DFT results

MgPb3Se4 (Pm-3m) by DFT-LDA (remark: doubtful: the cell and its end members may not have kept one structure) -> energy of mixing from PbSe and MgSe in the Fm-3m structure 79.59 meV/atom